* InCuBr4 (P-42c): r2SCAN+rVV10 magnetic moment per formula unit 0.00 μB
* CrZn8 (I4/mmm): DFT-LDA magnetic moment per formula unit 3.19 μB
* AlZn2PN4 (Aem2): r²SCAN magnetic moment per formula unit 0.00 μB
* Li4Zn2GaVS8 (C2): r2SCAN+rVV10 magnetic moment per formula unit 0.00 μB
* LuAgRb2F6 (I4/m): HSE magnetic moment per formula unit 0.00 μB
* PrKS2 (R-3m): r2SCAN+SOC (remark: other calculations of this phase find no net moment) magnetic moment per formula unit 1.99 μB
* WMo2Te6 (Cm): r2SCAN+D4 magnetic moment per formula unit 0.00 μB
* FeTlOF2 (Imma): r2SCAN+U magnetic moment per formula unit 0.00 μB
* NiAs2 (C2/c): r²SCAN magnetic moment per formula unit 0.00 μB
* Mo11La12O36 (P1): r2SCAN+U magnetic moment per formula unit 0.00 μB
* Pt2Cs (Fd-3m): GGA-PBE magnetic moment per formula unit 0.00 μB
* YLuRbSbO6 (C2): r²SCAN magnetic moment per formula unit 0.00 μB
* InGdBa2Te5 (Cmc21): revPBE+D3 (remark: in its own antiferromagnetic order) magnetic moment per formula unit 0.00 μB
* Co2Rh5Pt5 (C2/m): r²SCAN magnetic moment per formula unit 9.07 μB
* SnVIr2 (I4/mmm): r²SCAN magnetic moment per formula unit 0.00 μB
* Cu5Au6 (I4/mmm): r²SCAN magnetic moment per formula unit 0.00 μB
* Co4Ni (P63/mmc): r²SCAN magnetic moment per formula unit 7.87 μB
* Ru2CaGe2 (P4/nmm): r²SCAN magnetic moment per formula unit 0.00 μB
* Bi2CoY (P4/nmm): r²SCAN (remark: another spin order may be lower) magnetic moment per formula unit 1.20 μB
* BPH4 (P212121): r2SCAN+rVV10 magnetic moment per formula unit 0.00 μB
* FeTiLa2O6 (P4/mmm): revPBE (remark: doubtful; another spin order may be lower) magnetic moment per formula unit 1.74 μB
* B2 RhFe (Pm-3m): GGA-PBEsol magnetic moment per formula unit 4.18 μB
* ZrBe2 (P6/mmm): r²SCAN magnetic moment per formula unit 0.00 μB
* WTiZn2N4 (R3m): r²SCAN magnetic moment per formula unit 0.00 μB
* GeS2 (P42/nmc): r²SCAN magnetic moment per formula unit 0.00 μB
* Rh2CuZn3 (Cmmm): r2SCAN+rVV10 magnetic moment per formula unit 0.00 μB
* Sn2Zn3Cs2 (R-3m): r²SCAN magnetic moment per formula unit 0.00 μB
* Bi2O2S (I4/mmm): DFT-LDA magnetic moment per formula unit 0.00 μB
* CuNa4PoO6 (C2/c): r2SCAN+U magnetic moment per formula unit 1.00 μB
* ScBeSi (P4/nmm): r²SCAN magnetic moment per formula unit 0.00 μB
* Sc2NiVO6 (R3): r²SCAN (remark: another spin order may be lower) magnetic moment per formula unit 3.0 μB
* BiSnCl5 (Cc): r2SCAN+rVV10 magnetic moment per formula unit 0.00 μB